First-principles data

Y6IrCu2 intermetallic (Immm) by r2SCAN → real permittivity ε′ at 633 nm -1.6, imaginary relative permittivity (2nk) at 633 nm 22